Calculated properties

Formula, Symmetry, System, Theory, Remark, Result
CsRb3Te2, "P-4m2, no. 115", -, B3PW91, -, theoretical band-gap energy 2.99 eV
Sr2FeReO6 (strontium iron rhenium oxide), "C2/m, no. 12", -, r2SCAN+U, -, DOS at the Fermi level (SOC included) 0.21 per eV per atom
Y4Te3, "I-43d, no. 220", -, r2SCAN+rVV10, -, mean Bader basin volume V_Bader of Y 18.5 Å³; mean Bader basin volume V_Bader of Te 37.9 Å³
La2RuIr3Si4, P-4m2, -, r2SCAN meta-GGA, -, La 5d orbital occupancy per atom 2.2; mean energy of the filled lanthanum 5d states measured from the Fermi level -3.08 eV; La 4f orbital occupancy per atom 0.2; mean energy of the filled lanthanum 4f states measured from the Fermi level -2.33 eV; Ru 4d orbital occupancy per atom 7.5; mean energy of the filled ruthenium 4d states measured from the Fermi level -2.67 eV
CaZn2P2, "P-3m1, no. 164", hole transport, HSE06+SOC, -, maximum S²σ/τ at 300 K 7.9 ×10¹⁰ W/(m K² s); maximum S²σ/τ at 600 K 25 ×10¹⁰ W/(m K² s); maximum S²σ/τ at 900 K 46 ×10¹⁰ W/(m K² s)
CaMg2Au4, "Immm, no. 71", -, r2SCAN meta-GGA, -, free-carrier plasma energy without interband screening 5.45 eV; unscreened plasma energy (minimum over polarisation directions) 5.07 eV; lowest plasmon energy ħω_pl 8.71 eV; plasmonic figure of merit −ε′/ε″ at 633 nm 1.2; solar absorptance α_s (opaque) 28 %; daylight transmittance of a 10 nm film 33 %
Ca2ZnSSe2, "Cmc2_1, no. 36", -, r2SCAN meta-GGA, doubtful, conduction-band effective mass 0.87 m₀
Ba2LaNbO6, "I4/m, no. 87", -, PET-OMAD-S (machine-learned potential), -, minimum optical phonon frequency ω_min at the Γ point (imaginary modes negative) -70.19 cm^-1
Ti8ON4, "R-3m, no. 166", -, r2SCAN meta-GGA, -, density 5.07 g/cc; energy relative to competing phases 37 meV per atom; atomization energy per atom 6.29 eV/atom; density of states at the Fermi level 0.52 per eV per atom
Sn2VF6, C2/c, -, r2SCAN+U, -, mean-field ordering temperature 53 K; asymptotic Curie temperature -53 K; spin-wave bandwidth 9.1 meV; maximum magnon velocity 3.7 km/s; minimum spin-wave velocity 0.13 km/s
Nb10Ge6B, P-31m, -, r2SCAN meta-GGA, -, imaginary part of the interband dielectric function at 0.5 eV 75; imaginary part of the interband dielectric function at 0.75 eV 55; imaginary part of the interband dielectric function at 1 eV 38; imaginary part of the interband dielectric function at 1.25 eV 32; imaginary part of the interband dielectric function at 1.5 eV 28; imaginary part of the interband dielectric function at 2 eV 22
K3Ag2HP4O14, P-1, -, r2SCAN meta-GGA, -, cell volume per atom 14.7 Å³/atom